{"compound": "NbRh", "space_group": "Pmma", "method": "DFT-r2SCAN", "net moment per formula unit [μB]": 0.1}
{"compound": "Fe2PtNi", "space_group": "Cmmm", "method": "DFT-r2SCAN", "remark": "another spin order may be lower", "total spin moment per formula unit [μB]": 6.89}
{"compound": "triclinic CrBi3As (chromium bismuth arsenide)", "space_group": "P-1", "method": "r²SCAN+rVV10", "total spin moment per formula unit [μB]": 0.00}
{"compound": "CoScTaO5", "space_group": "Cmc21", "method": "DFT-PBE", "magnetic moment [μB per formula unit]": 0.00}
{"compound": "BaHf5Sn3", "space_group": "P-6m2", "method": "DFT-r2SCAN", "remark": "the magnetic order is undecided", "total magnetic moment per formula unit [Bohr magnetons]": 1.97}
{"compound": "tetragonal LuTl2 intermetallic", "space_group": "I4/mmm", "method": "DFT-r2SCAN", "total magnetic moment per formula unit [μB]": 0.37}
{"compound": "tetragonal CaMnGa2Ge (calcium manganese gallium germanide)", "space_group": "P4/nmm", "method": "DFT-r2SCAN", "magnetic moment [μB per formula unit]": 0.00}
{"compound": "Mn3PtN", "space_group": "P-4m2", "method": "DFT-r2SCAN", "magnetic moment [μB/formula unit]": 0.00}
{"compound": "cubic Cd3ZnSe4 (cadmium zinc selenide)", "space_group": "P-43m", "method": "r²SCAN+rVV10", "magnetic moment [μB/formula unit]": 0.00}
{"compound": "tetragonal Ta2B (tantalum boride)", "space_group": "P4_2/mnm", "method": "DFT-r2SCAN", "net magnetic moment [μB/formula unit]": 0.00}
{"compound": "monoclinic BiHgO2I", "space_group": "P2_1/m", "method": "DFT-HSE06", "net moment [μB/formula unit]": 0.00}
{"compound": "rhombohedral AgSbTe2", "space_group": "R-3m", "method": "DFT-r2SCAN", "total magnetic moment per formula unit [Bohr magnetons]": 0.00}
{"compound": "cubic RbBa7Sc4Nb4O24", "space_group": "P-43m", "method": "DFT-PBEsol", "magnetic moment [μB/formula unit]": 0.00}
{"compound": "trigonal Al28Ti3O45 (aluminum titanium oxide)", "space_group": "P321", "method": "DFT-r2SCAN", "magnetic moment per formula unit [μB]": 0.00}
{"compound": "tetragonal Fe4CoNi3 intermetallic", "space_group": "P4mm", "method": "DFT-PBEsol", "remark": "doubtful; another spin order may be lower", "magnetic moment [μB per formula unit]": 13.08}
{"compound": "TlCa2MnO5", "space_group": "Ima2", "method": "r²SCAN+U", "magnetic moment [μB/formula unit]": 0.00}